crystal	space group	case	theory	remark	result
Ba3Sc2WO9	P-3m1	-	r2SCAN shifted to the HSE06 gap	-	photon energy hν at the 1 per micron onset of direct absorption 4.12 eV; calculated optical absorption onset relative to Eg 0.25 eV; photon energy hν at the 10 per micron onset of direct absorption 4.71 eV; linear absorption coefficient (direct transitions, 589 nm) 0.00 per μm; ideal solar cell efficiency for a 0.5 μm thick absorber with direct absorption only 0.0 %
Bi2 In3 Sn2	Immm, No. 71	-	r2SCAN+rVV10	elastically unstable	calculated density 8.35 g/cc
Ce1 K4 O12 Pu3	C2/m, No. 12	-	r2SCAN+U	-	cell volume per atom 15.7 Å^3/atom
K2 P1	R-3m, No. 166	-	HSE06 with spin-orbit coupling	-	Eg,dir − Eg (HSE06+SOC) 0.19 eV; HSE06 energy gap without minus with spin-orbit interaction 0.02 eV
Au1 S3 Sr1 Y1	P2_1/m, No. 11	-	r2SCAN meta-GGA	-	electron band mass 0.40 m_e
C8 Hf1 Mo4 Ti3	P-1, No. 2	substitutional Si impurity at the C site (site 2 of 3), site fraction 1/24	HISS	-	electronic density of states near the Fermi level (within about 0.4 eV) 0.157 states/eV per atom
Ag3 In1 Sn2	Cmcm, No. 63	-	r2SCAN meta-GGA	-	calculated E_gap with SO coupling 0.00 eV
HfPd5	Cmmm	-	r2SCAN meta-GGA	-	density of states at the Fermi energy including spin-orbit interaction 0.30 per eV per atom
Ca3 N2 Sn3 Sr4	Cmmm, No. 65	-	r2SCAN meta-GGA	-	density of states at the Fermi energy including spin-orbit interaction 0.07 per eV per atom
Mg6GaGe2	Immm	-	r2SCAN meta-GGA	-	principal EFG component Vzz at the Ga site 5.29 ×10²¹ V/m²; EFG asymmetry (Ga) 0.06; Ga quadrupolar coupling constant CQ (absolute value) 21.9 MHz; highest zero-field quadrupole resonance frequency of the Ga nuclei 10.9 MHz; principal EFG component Vzz at the Ge site -1.24 ×10²¹ V/m²; EFG asymmetry (Ge) 0.61
Co1 Pt3 Si4 Sr2	P-4m2, No. 115	-	PET-OMat-S (machine-learned potential)	-	elastic tensor component C44 59.21 GPa; νH 0.326; polycrystalline longitudinal sound velocity 4.400 km/s; transverse elastic wave velocity in the polycrystal 2.234 km/s; θD from the mean sound velocity 283.9 K
HfPdSi	Pnma	In substituting for Si, 1 in 8	LDA+SOC	-	calculated E_LUMO − E_HOMO 0.000 eV
O1 Ti3 Zn1	Cmcm, No. 63	-	r2SCAN with the coupling to phonons	-	Sommerfeld constant from r2SCAN with any spin-orbit coupling correction included 9.95 mJ/(mol K²)
defect pyrochlore CsFe2F6	Pnma, No. 62	-	r2SCAN+U	-	net spin moment 0.00 μB/atom
Cu2AsS3	Cc	-	r2SCAN meta-GGA	-	principal EFG component Vzz at the As site -11.8 ×10²¹ V/m²; EFG asymmetry (As) 0.21; As quadrupolar coupling constant CQ (absolute value) 88.8 MHz; highest zero-field quadrupole resonance frequency of the As nuclei 44.7 MHz
Br6 Ga1 K2 Sc1	R-3, No. 148	-	r2SCAN+rVV10	-	E_f -1.67 eV/atom